[r2SCAN] antiperovskite ZnCo3C (100), CoZn-terminated, with Co2C beneath: workfunction = 4.5 eV
[r²SCAN+rVV10 shifted to the HSE06 gap] monoclinic (NH4)2Pd(C2O4)2·2H2O (space group No. 14): threshold energy for direct absorption of 1 per micrometer = 4.74 eV, calculated offset of the absorption onset above the band gap = 0.38 eV, threshold energy for direct absorption of 10 per micrometer = 4.96 eV, α_direct at λ = 589 nm = 0.00 per μm, ideal solar cell efficiency for a 0.5 μm thick absorber with direct absorption only = 0.0 %
[r²SCAN+rVV10 with HSE06 band edges] CdPSe3 on MoSe2 (remark: this method failed a lab check: barrier for holes): VBM of MoSe2 relative to CdPSe3 = 0.609 eV
[PBEsol] rhombohedral Pb2Fe3 (space group No. 166): net spin moment = 1.3 μB/atom
[r2SCAN] tetragonal ZnRh5Mg2As2 (space group No. 127): ΔHf = -0.5 eV atom⁻¹
[r2SCAN] tetragonal Zn3Rh4Zr (space group No. 123): ε2^inter(0.5 eV) = 31, ε2^inter(0.75 eV) = 32, ε2^inter(1 eV) = 25, ε2^inter(1.25 eV) = 22, ε2^inter(1.5 eV) = 21, ε2^inter(2 eV) = 21
[r2SCAN] cubic Rh4Cu3CaO12 (space group No. 204): mean net atomic charge of Ca from Bader analysis = 1.63 e, mean net atomic charge of Cu from Bader analysis = 1.28 e, mean net atomic charge of Rh from Bader analysis = 1.56 e, mean net atomic charge of O from Bader analysis = -0.98 e
[HSE06] monoclinic ZnPt6Rh2 (space group No. 12): calculated band gap Eg = 0.0 eV
[r2SCAN] trigonal AlAgCaF6 (space group No. 163): NN Al–F separation = 1.81 angstrom, NN Ca–F separation = 2.27 angstrom, NN Ag–F separation = 2.47 angstrom
[r2SCAN] hexagonal ZnCaOSe (space group No. 186): optical permittivity ε_opt = 4.89, ionic contribution to the dielectric constant = 6.17, optical refractive index = 2.21, n_max − n_min = 0.198, below-gap reflectance = 0.142, clamped-ion polarisability = 10.1 Å³ per formula unit
[r2SCAN] Zr5Sn3S (space group P63/mcm): reflectance at a wavelength of 450 nm = 45 %, reflectance at a wavelength of 550 nm = 45 %, reflectance at a wavelength of 633 nm = 50 %, reflectance at a wavelength of 650 nm = 50 %
[r²SCAN with HSE06 band edges] brookite TiO2 (space group Pbca), Pm on Ti's site, in the growth that favours it most: E_form (EF at midgap) = 2.42 eV